Computed values

Q: What does SevenNet-l3i5 (machine-learned potential) give for Pd3PtAg2Ga2 [I4mm]?
A: The S-wave velocity of the polycrystalline material is 1.619 km s⁻¹ and the Debye temperature from elastic constants is 217.0 K.

Task: estimate the MACE-MPA-0 (machine-learned potential) result for Y₃Cu₃AlIn₂ [Ama2, no. 40].
Answer: S-wave velocity of the polycrystalline material 2.492 km s⁻¹ and Debye temperature from elastic constants 301.2 K